Simulation summary

formula & symmetry & case & functional & remark & formation energy [eV per atom] & expt. \\
\hline
LiYRhSb & F-43m & - & PBEsol & - & -0.9 & - \\
C12H17PS3 & P21 & - & r2SCAN+rVV10 & - & -0.1 & - \\
Li2Fe2NpO6 & C2/m, no. 12 & - & r2SCAN+U & - & -2.3 & - \\
Ba2PbBiO6 & C2/m, no. 12 & - & r2SCAN & - & -2.0 & - \\
Al2B2NAs3 & Cm & - & MACE-MPA-0 (machine-learned potential) & - & -0.1 & - \\
LaGaSe2 & R-3m, no. 166 & - & r2SCAN & - & -1.4 & - \\
Ruddlesden-Popper Sr3Fe2O7 & - & - & r2SCAN+U & - & -2.4 & - \\
CaHo2Mg2Al15 & R-3m, no. 166 & - & r2SCAN & - & -0.2 & - \\
ScNi2Si2 & P4/nmm, no. 129 & - & r2SCAN & - & -0.8 & - \\
ordered Hf1.5Ti1.5Al & P21/m, no. 11 & 2/2 superlattice & rMS-RPBEl & doubtful: it includes the strain energy of another functional's geometry & -0.2 & - \\
HgZn5Te6 & C222, no. 21 & - & PBEsol & - & -0.4 & - \\
monoclinic GaTe & C2/m & - & BEEF-vdW & - & -0.4 & formation enthalpy = -78 kJ/mol, or -0.40421 eV/atom (298 K, calorimetry) \\
BaLaBi & I4/mmm, no. 139 & - & r2SCAN & - & -1.0 & - \\
Ba2SnTe5 & Pnma, no. 62 & - & r2SCAN+rVV10 & - & -1.2 & - \\
BaCaNi2Ru2Ge4 & C222, no. 21 & - & MACE-MPA-0 (machine-learned potential) & - & -0.5 & - \\
Zn2TiO4 & Imma & - & r2SCAN & doubtful: two programs disagree under PBEsol & -2.3 & Zn2TiO4 (Fd-3m): formation enthalpy = -393.1 kcal/mol (298 K) \\